Computed values

## InxAl1−xAs (x = 0.9375)/AlP1−xSbx (x = 0.875) heterostructure, (001) orientation, at the in-plane lattice constant of GaSb
HSE06 with spin–orbit coupling results
ΔE_c (AlP0.125Sb0.875 relative to In0.9375Al0.0625As): 1.187 eV
ΔE_v (In0.9375Al0.0625As relative to AlP0.125Sb0.875): -0.156 eV
computed band gap of In0.9375Al0.0625As: 0.359 eV
computed band gap of AlP0.125Sb0.875: 1.390 eV

## germanium/Si0.1875Ge0.75Sn0.0625 heterostructure, (001) orientation, at the in-plane lattice constant of Si0.03Ge0.97
HSE06 with spin–orbit coupling results
ΔE_c (Si0.1875Ge0.75Sn0.0625 relative to Ge): 0.0369 eV
ΔE_v (Ge relative to Si0.1875Ge0.75Sn0.0625): 0.0619 eV
computed band gap of Ge: 0.715 eV
computed band gap of Si0.1875Ge0.75Sn0.0625: 0.813 eV